Computed values

We ran DD-RSH-CAM on a S vacancy in HgBeS2 in Pna2_1 (site at 0.11 0.16 0.6, multiplicity 4, Wyckoff letter a) (remark: further charges may be stable) and found that its (2+/0) transition level above the valence band is 1.47 eV, its (2+/0) transition level below the conduction band is 1.48 eV, its (0/2-) transition level above the valence band is 2.87 eV and its (0/2-) transition level below the conduction band is 0.08 eV.
When Ba2NiZn in Amm2 is calculated with r²SCAN, the E_form is -0.05 eV per atom.
We ran r²SCAN on SrCaAg2 in P4/mmm and found that its E_form is -0.25 eV per atom.
We ran GGA-PBEsol on TaWCu2 in Pm and found that its electron-phonon resistivity at 300 K is 17.6 uOhm cm.
We ran r²SCAN on La2OS2 in Ibam and found that its number of electrons in occupied 3p states per S atom is 4.7 and its occupied S 3p band center relative to the valence band maximum is -1.39 eV.
When HgCdTe2 in Pnma is calculated with HSE06+D3, the calculated minimum vertical gap between the valence and conduction bands is 1.22 eV, the calculated band gap with SOC is 1.04 eV, the crystallographic density Dx is 7.38 g/cm^3 and the ΔE vs. competing phases is 32 meV/atom.
We ran Eliashberg theory (on r2SCAN's linear response, with PBEsol's spin-orbit correction) on TlLa4Se3 in I4/mmm and found that its Sommerfeld constant from r2SCAN with any spin-orbit coupling correction included is 9.87 mJ/(mol K²), its superconducting transition temperature from anisotropic Eliashberg theory in r2SCAN, including any correction for spin-orbit coupling is 0.0 K, its r2SCAN electron-phonon coupling constant λ including any spin-orbit correction is 0.25, its r2SCAN-based isotropic Migdal–Eliashberg critical temperature corrected for spin-orbit interaction where applicable is 0.0 K, its product λ⟨ω²⟩ of EPC constant and mean square phonon frequency is 46.9 meV² and its logarithmic moment ω_log of the Eliashberg spectral function at the r2SCAN level, after any spin-orbit correction is 12.4 meV.
When Ge5S2Te3 in Cm is calculated with DFT-LDA (remark: without LO-TO splitting), the highest-frequency Γ mode without LO–TO splitting is 255 1/cm.
We ran PBEsol+DMFT on TiW2Al5 in P4/mmm (under uniaxial strain of +0.5% in the [110] direction) and found that its largest long-lived d-shell local moment in the paramagnetic state is 0.162 Bohr magnetons, its instantaneous d-shell moment (maximum over sites) is 1.581 Bohr magnetons and its quasiparticle mass renormalisation is 1.057.
We ran HSE06 + spin-orbit coupling on electrons in wurtzite magnesium selenide and found that its Seebeck coefficient S at T = 300 K and doping concentration 1e+18 cm⁻³ is -294 μV K⁻¹, its Seebeck coefficient S at T = 300 K and doping concentration 1e+19 cm⁻³ is -120 μV K⁻¹ and its Seebeck coefficient S at T = 300 K and doping concentration 1e+20 cm⁻³ is -31 μV K⁻¹.
We ran r²SCAN on Au4Zn5Al in C2/m and found that its shear modulus μ is 17.8 GPa, its E-modulus is 50.9 GPa, its Poisson's ratio σ is 0.43, its crystallographic density Dx is 12.2 g/cm^3, its bulk modulus (K) is 121 GPa and its AU is 10.
We ran r²SCAN on the (0 0 1) facet of CuZn2GaTe4 in I-42m and found that its surface energy per unit area is 0.46 J/m^2.